DFT results

protactinium oxytribromide (101̄) covered by calcium sulfide (100)
functional: r2SCAN+rVV10
W_sep: 0.15 J/m²
closest atomic contact across the interface: 3.15 Å
interface dipole (ID): -0.49 eV

germanium selenide (001) covered by potassium chloride (110)
functional: r2SCAN+rVV10
W_sep: 0.18 J/m²
closest atomic contact across the interface: 2.85 Å
interface dipole (ID): -0.74 eV

magnesium pyrovanadate (001) covered by dicobalt silicide (100)
functional: r2SCAN+rVV10
remark: this method failed a lab check: work of separation
W_sep: 1.67 J/m²

Pm-3m TiRu(110) on F-43m HfPdSn(110)
functional: r2SCAN+rVV10
remark: this method failed a lab check: work of separation
W_sep: 4.57 J/m²

lanthanum zirconate (110) covered by arsenic triselenide (010)
functional: r2SCAN+rVV10
W_sep: 0.316 J/m²
closest atomic contact across the interface: 2.62 Å
interface dipole (ID): 0.358 eV

titanium digermanide (010) covered by scandium trialuminide (111)
functional: r2SCAN+rVV10
W_sep: 2.23 J/m²
closest atomic contact across the interface: 2.48 Å
contact potential difference Φ(ScAl₃) − Φ(TiGe₂): -0.31 eV

strontium bismuth tantalate (110) covered by molybdenum phosphide (0001)
functional: r2SCAN+rVV10
remark: this method failed a lab check: work of separation
W_sep: 2.20 J/m²

Bi₂Te₂S(0001) covered by HoHg(110)
functional: r2SCAN+rVV10
remark: this method failed a lab check: work of separation
W_sep: 1.22 J/m²

Ir₂Si(100) covered by titanium aluminide (110)
functional: r2SCAN+rVV10
W_sep: 5.79 J/m²
closest atomic contact across the interface: 2.35 Å
contact potential difference Φ(TiAl) − Φ(Ir₂Si): -0.36 eV

Pnma ThS2(001) on P63/mmc WSe2(0001)
functional: r2SCAN+rVV10
W_sep: 0.373 J/m²
closest atomic contact across the interface: 3.24 Å
interface dipole (ID): 0.864 eV

cubic gallium nitride (110) covered by barium orthovanadate (011̄2)
functional: r2SCAN+rVV10
W_sep: 1.02 J/m²
closest atomic contact across the interface: 1.99 Å
interface dipole (ID): -2.49 eV

indium phosphide (110) covered by V₂MoO₈(010), fit 3
functional: r2SCAN+rVV10
W_sep: 1.01 J/m²
closest atomic contact across the interface: 1.65 Å

Fm-3m Al(111) on Cmcm Gd3NbO7(010)
functional: r2SCAN+rVV10
remark: this method failed a lab check: work of separation
W_sep: 0.934 J/m²

platinum(111)/BaO-terminated cubic perovskite-structured barium titanate (001) interface
functional: r2SCAN+rVV10
remark: this method failed a lab check: a work of adhesion's change between two substrates
W_sep: 0.88 J/m²
adhesion work (no more than twice the surface energy of the metal): 0.88 J/m²
contact angle (CA): 126 deg

Pnma NaMgF3(001) on P21/m PbTi3O7(100)
functional: r2SCAN+rVV10
W_sep: 0.584 J/m²
closest atomic contact across the interface: 2.12 Å
interface dipole (ID): 0.318 eV

indium phosphide (110) covered by nickel arsenide (101̄0)
functional: r2SCAN+rVV10
remark: this method failed a lab check: work of separation
W_sep: 0.97 J/m²